Calculated properties

## rhombohedral La₂CoMnO₆(101̄1) surface, terminated by half a plane of Co over O, from the bulk band edges
r2SCAN+U results
surface electron affinity: 2.55 eV

## YbGa₂H₂ (space group #164)
r²SCAN results
interband ε2 (3 eV): 15
interband ε2 (5 eV): 9.2

## Y₃MgAgAu₂Ga₂ (space group #38)
r²SCAN results
absorption of a small sphere in water (400 to 700 nm): 17 μm²/μm³
absorption of a small sphere in water (700 to 1350 nm): 4.4 μm²/μm³

## SrCaSn₆ (space group #166)
PET-MAD-S 1.6 (machine-learned potential) results
lowest optical phonon at the zone centre (negative if imaginary): 38.10 cm⁻¹

## LaMg₄Ge₃ (space group #123), using the SrMg₄Ge₃ cell parameters
HSE results
density of states within about 0.2 eV of the Fermi level: 0.213 states/eV per atom

## SrAu₃Ge (space group #129), Sr vacancy migration, path: the easiest
r2SCAN on a learned potential's paths results
migration barrier: 1.38 eV

## KTlNpCl6 (space group P-31c)
r2SCAN+rVV10 results
effective density of valence states at 300 K: 3.1e+20 per cm³
distance to the next valence band of its spin: 0.00 eV
distance to the valence top of the other spin: 0.42 eV

## Mo₂As₃ (space group #12)
r²SCAN results
permittivity at 633 nm (ε1): 11
permittivity at 633 nm (ε2): 16

## Li₂SnBr₆ (space group #148)
r2SCAN+rVV10 results
mean Bader basin volume (Li): 3.8 Å³
mean Bader basin volume (Sn): 14.5 Å³
mean Bader basin volume (Br): 36.1 Å³

## AgAuS (space group #11), hole carriers
r2SCAN with spin–orbit coupling results
remark: The undoped crystal's own electrons and holes change the coefficient by 10 μV/K or more up to 10¹⁸ per cm³ at 600 K and up to 10¹⁹ at 900 K, and the second set's often at heavier doping and lower temperature too. Those values, of which some even have their sign reversed, hang on the gap, and on giving electrons and holes the same relaxation time. r2SCAN usually makes a gap too narrow. HSE06 gives these bands a gap of 0.75 eV
Seebeck coefficient at 300 K (doping 1e+18 per cm³): 410 μV/K
Seebeck coefficient at 300 K (doping 1e+19 per cm³): 227 μV/K
Seebeck coefficient at 300 K (doping 1e+20 per cm³): 97 μV/K
Seebeck coefficient at 300 K (doping 1e+21 per cm³): 31 μV/K

## VMoB₂ (space group #26)
r²SCAN results
permittivity at 633 nm (ε1): -1.4
permittivity at 633 nm (ε2): 20

## ScZrSnN (space group #187)
TM results
density of states within about 0.2 eV of the Fermi level: 0.352 states/eV per atom

## cubic SrTiO₃(100) on top of orthorhombic As₂O₅(100)
r2SCAN+rVV10 results
shortest distance across: 1.73 Å

## Ba₂YbReO₆(111) surface (space group #225), terminated by half a plane of Yb over BaO₃
r²SCAN results
work function: 2.27 eV

## Ca₂ZnN₂ (space group #12)
r2SCAN with spin–orbit coupling results
valence spin splitting: 0.00 meV
valence spin splitting coefficient α: 0.00 eV Å
conduction spin splitting: 0.00 meV
conduction spin splitting coefficient α: 0.00 eV Å

## eta-AuSn4 (space group Ccce)
AM05 results
density of states within about 0.2 eV of the Fermi level: 0.447 states/eV per atom